DFT results

CoGa2 (P4/mmm), (101) surface, no spin
functional: r2SCAN+rVV10
work function Φ: 4.54 eV

C15H9BrN2O (P-1, #2)
functional: r2SCAN+rVV10
C24: 4.1 GPa
C25: 2.5 GPa
C26: 1.4 GPa
C34: 13.2 GPa
C35: 6.6 GPa
C36: 5.4 GPa

BaPt4In (F-43m, #216)
functional: PET-OMat-S (machine-learned potential)
minimum optical phonon frequency ω_min at the Γ point (imaginary modes negative): 56.79 cm⁻¹

Cd3In (Pm-3m, #221)
functional: DFT (r2SCAN)
density of states N(E) averaged over approximately E_F ± 0.2 eV: 0.325 states/eV per atom
average Fermi velocity: 14.76 10⁵ m/s

Rb2CaZnF6 (Fm-3m)
functional: DFT (r2SCAN)
per-atom electron population of the occupied Rb(4p) states: 6.0
occupied Rb 4p band centre relative to the VBM: -7.63 eV
per-atom electron population of the occupied Zn(3d) states: 10
occupied Zn 3d band centre relative to the VBM: -2.43 eV
per-atom electron population of the occupied F(2p) states: 5.8
occupied F 2p band centre relative to the VBM: -1.80 eV

MnCo4Ga5 (P4/mmm, #123)
functional: DFT (r2SCAN)
B_0: 153 GPa

La3Ni4Al2 (C2/m)
functional: DFT (r2SCAN)
ΔE_f: -0.45 eV/atom

pyrite-type PtP2 (Pa-3, #205), S dopant on a P site, growth conditions giving the lowest defect formation energy
functional: r2SCAN with HSE06 band edges
remark: further charges may be stable
defect formation energy at the valence band maximum (q = +1): -0.54 eV
defect formation energy at the valence band maximum (q = 0): 0.97 eV